Computed values

a learned potential, quasi-harmonic to first order, at constant pressure, on a structure that the potential relaxed and DFT didn't run on Lu₃MnPd₈Sn₄ (Pm-3m) finished: heat capacity at constant pressure at 300 K by a learned potential = 405 J/(mol K)
PET-OMAD, quasi-harmonic to first order, at constant pressure (on a structure that the potential relaxed and DFT didn't) run on PdP2 (C2/c) finished: heat capacity at constant pressure at 300 K by a learned potential = 63.9 J/(mol K)
a learned potential, quasi-harmonic to first order, at constant pressure, on a structure that the potential relaxed and DFT didn't run on Ni₄BeB₄ (Immm) finished: heat capacity at constant pressure at 300 K by a learned potential = 169.2 J/(mol K)
a learned potential, quasi-harmonic to first order, at constant pressure, on a structure that the potential relaxed and DFT didn't run on MgZn₁₂ (I4/mmm) finished: heat capacity at constant pressure at 300 K by a learned potential = 334 J/(mol K)